Simulation summary

Crystal & Space group & System & Theory & Result \\
\hline
TiPt6Sb & P4/mmm & - & r²SCAN & optical reflectivity R at 450 nm 61 %; optical reflectivity R at 550 nm 59 %; optical reflectivity R at 633 nm 58 %; optical reflectivity R at 650 nm 58 % \\
Ra$_3$Zn$_2$Ga & C2/c, #15 & - & r²SCAN & magnetic moment per atom 0.0 Bohr magnetons per atom \\
Ra$_2$MnCmO$_6$ & Fm$\bar{3}$m, #225 & - & r2SCAN+U & minimum Mn–O interatomic distance 1.96 Å; d$_{NN}$(Cm–O) 2.23 Å; minimum Ra–O interatomic distance 2.97 Å \\
ZnAlSbTe & R3m, #160 & - & HSE06 with spin–orbit coupling & intrinsic a-axis conductivity per unit relaxation time (σ$_a$/τ) at T = 900 K 7.5e-05 ×10¹⁸ per Ω m s; intrinsic σ/τ along c at 900 K 5.3e-05 ×10¹⁸ per Ω m s \\
2H-MoTe$_2$ & P6$_3$/mmc, #194 & [11$\bar{2}$0]–[0001] shear strain: +2.4% & vdW-DF-cx & softest optical mode frequency at q = 0 (negative if unstable) 31.02 cm⁻¹ \\
HfTaCuGeSi$_2$S & P4/nmm, #129 & - & r²SCAN & modulus of rigidity 95 GPa; Young's modulus E 237 GPa \\
Cd0.5Mg0.5SiAs2 & I-42d & random alloy & HSE & bandgap calculated with spin–orbit coupling (SOC) 1.72 eV \\
(NH$_4$)$_2$Mn(H$_2$P$_2$O$_7$)$_2$·2H$_2$O & P$\bar{1}$, #2 & - & r2SCAN+U+rVV10 & ΔE$_f$ -1.5 eV/atom \\